Computed values

Formula & Symmetry & System & Method & Remark & Result \\
\hline
BiSb$_2$GaTe$_6$ & Cm & - & r2SCAN+rVV10 & doubtful: the average over energy may be far from the value at the Fermi level itself, and can even change the other way & electronic density of states near the Fermi level (within about 0.4 eV) 0.256 states/eV per atom \\
(100)-oriented Zn$_3$P$_2$S$_8$ surface & P$\bar{4}$n2 & outermost layer a half-occupied layer of P$_2$S$_4$, subsurface 2 S & r2SCAN meta-GGA & - & surface relaxation Δz of the outer P atoms (relative to the slab center, outward positive) -0.28 Å \\
Ba3Ta4ReO15 & P4/mbm & (100) surface & r2SCAN meta-GGA & - & surface formation energy 1.22 J m⁻² \\
Gd$_6$NiCl$_{10}$ & P$\bar{1}$ & - & r2SCAN+rVV10 & - & magnetization M 0.00 μB per atom \\